{"formula": "CaNi2Pd2Pb6", "sg": "Amm2", "xc": "DFT (r2SCAN)", "atomic volume [Å3/atom]": 22.7}
{"formula": "Cl6GaY", "sg": "R-3", "xc": "DFT (PBEsol)", "B_0 [GPa]": 27}
{"formula": "Hf2Pt2AlSb", "sg": "I-42d", "case": "electrons", "xc": "r2SCAN + spin-orbit coupling", "remark": "The undoped crystal's own electrons and holes change the coefficient by 10 μV/K or more up to 10¹⁸ per cm³ at 900 K, and the second set's often at heavier doping and lower temperature too. Those values hang on the gap, and on giving electrons and holes the same relaxation time. HSE06 gives these bands a gap of 1.24 eV", "maximum power factor per unit relaxation time (PF/τ) at 300 K [×10¹⁰ W/(m K² s)]": 11, "maximum power factor per unit relaxation time (PF/τ) at 600 K [×10¹⁰ W/(m K² s)]": 29, "maximum power factor per unit relaxation time (PF/τ) at 900 K [×10¹⁰ W/(m K² s)]": 49}
{"formula": "Ir2Mo(100) surface", "sg": "Pnma", "case": "4.8 Å thick film", "xc": "GAM", "density of states N(E) averaged over approximately E_F ± 0.2 eV [states/eV per atom]": 1.166}
{"formula": "AcWO4Br", "sg": "C2/m", "xc": "r2SCAN shifted to the HSE06 gap", "long-wavelength refractive index": 1.86, "high-frequency dielectric constant": 3.45, "real part of the complex refractive index at 589 nm": 1.89, "double refraction at long wavelengths": 0.102, "Δn(589 nm)": 0.111, "Abbe number": 35}
{"formula": "Na3N", "sg": "P6/mmm", "xc": "DFT (r2SCAN)", "absorptance averaged over the solar spectrum in the opaque limit [%]": 74, "visible light transmission (VLT) through a 10 nm film [%]": 63, "bandwidth of hyperbolic dispersion [eV]": 0.00, "mean imaginary dielectric constant ε₂ due to interband transitions at wavelengths of 800 to 2500 nm": 5.4}
{"formula": "CsGa2H3O10P2", "sg": "P2_1/c", "xc": "DFT (r2SCAN)", "average net Bader charge per Cs atom [e]": 0.92, "average net Bader charge per Ga atom [e]": 2.08, "average net Bader charge per H atom [e]": 0.64, "average net Bader charge per P atom [e]": 3.88, "average net Bader charge per O atom [e]": -1.48}
{"formula": "tetragonal tungstic oxide", "sg": "P4/ncc", "case": "valence-band holes", "xc": "HSE06 + spin-orbit coupling", "S (300 K, doping 1e+18 cm⁻³) [μV/K]": 793, "S (300 K, doping 1e+19 cm⁻³) [μV/K]": 594, "S (300 K, doping 1e+20 cm⁻³) [μV/K]": 397, "S (300 K, doping 1e+21 cm⁻³) [μV/K]": 206}
{"formula": "Li8Nb7O24Ta", "sg": "R3", "case": "tungsten substitutional on tantalum", "xc": "DD-RSH-CAM", "FWHM at 300 K of the luminescence from hole capture by a centre of charge 0 [eV]": 0.79}
{"formula": "MnO8PdSr4", "sg": "Cmmm", "xc": "r2SCAN+U", "density of states at the Fermi level [per eV per atom]": 0.12}
{"formula": "Cu3InO6Y2", "sg": "C2/m", "xc": "hybrid DFT (HSE06)", "calculated direct band gap [eV]": 3.228}
{"formula": "Li29MgZnO(CN2)15(NH2)", "sg": "Cm", "xc": "r2SCAN+rVV10", "magnetization M [Bohr magnetons per atom]": 0.00}
{"formula": "Ag2Sc3Zn", "sg": "P4/mmm", "xc": "DFT (r2SCAN)", "CIELAB lightness": 70, "CIELAB a* (+ red, − green)": 7, "b* value": 0.00, "metric chroma C*_ab": 7}
{"formula": "CaH6LuNa", "sg": "P-6", "case": "-1.5% biaxial strain parallel to (0001), zero out-of-plane strain", "xc": "DFT (r2SCAN)", "frequency of the lowest Γ-point optical mode (negative values denote imaginary frequencies) [1/cm]": 52.27, "⟨ε_∞⟩": 4.246, "orientationally averaged refractive index in the long-wavelength limit": 2.061, "double refraction (n_e − n_o)": 0.036}
{"formula": "B2Ba2MgO6", "sg": "R-3m", "case": "calculated at 600 K", "xc": "DFT (r2SCAN)", "lattice thermal conductivity along the a axis within a single 100 nm grain [W/m·K]": 1.9, "κ_L ∥ b (within one 100 nm grain) [W/m·K]": 1.9, "phonon thermal conductivity in the c direction inside one 100 nm grain [W/m·K]": 1.0}
{"formula": "Sn4SSe2Te", "sg": "C2/m", "xc": "DFT-LDA", "remark": "doubtful: it includes the strain energy of another functional's geometry", "formation energy per atom [eV atom⁻¹]": -0.40}
{"formula": "MgMnRh4Ga2", "sg": "P4/mmm", "case": "(001) surface, ending in half a plane of MgGa over 2 Rh", "xc": "DFT (r2SCAN)", "μ_loc (topmost Mn atoms) [Bohr magnetons]": 3.73}
{"formula": "Cu6ZrWS8", "sg": "F-43m", "xc": "r2SCAN + spin-orbit coupling", "spin-orbit-induced spin splitting in the valence band [meV]": 0.00, "spin-splitting energy ΔE (CB) [meV]": 52, "linear spin-splitting coefficient of the conduction band [eV Å]": 0.27}
{"formula": "PtSe6Ti2", "sg": "C2/m", "case": "3 GPa", "xc": "HISS", "remark": "doubtful", "calculated band gap [eV]": 0.23}
{"formula": "Cs4Ga12HgP4Sb6", "sg": "R3", "xc": "DFT (r2SCAN)", "magnetization M [Bohr magnetons per atom]": 0.00}
{"formula": "AgAu2InSr", "sg": "I-4m2", "xc": "DFT (r2SCAN)", "remark": "metallic, and in good metals electrons carry most of the heat", "bulk/shear modulus ratio": 3.97, "v_l [km s⁻¹]": 3.08, "shear wave velocity [km s⁻¹]": 1.34, "average speed of sound [km s⁻¹]": 1.51, "Debye temperature [K]": 156, "minimum lattice thermal conductivity [W/m·K]": 0.39}
{"formula": "AgNiI4", "sg": "C2", "xc": "WC", "highest spin magnetic moment among all atomic sites [Bohr magnetons]": 1.143}
{"formula": "CoF6Fr", "sg": "P-1", "xc": "r2SCAN+U shifted to the HSE06 gap", "long-wavelength refractive index": 1.80, "high-frequency dielectric constant": 3.23, "real part of the complex refractive index at 589 nm": 1.89, "double refraction at long wavelengths": 0.020, "Δn(589 nm)": 0.030, "Abbe number": 9.6}
{"formula": "CrFe2K2Se4", "sg": "C2/m", "xc": "DFT (r2SCAN)", "electron DOS mass m_de [m_e]": 8.9, "N_C (300 K) [per cm³]": 6.7e+20, "energy offset of the next same-spin conduction band [eV]": 0.14, "m_h* [m_e]": 0.96, "density of states effective mass of holes [m_e]": 2.4, "effective DOS N_v (T = 300 K) [per cm³]": 9.1e+19}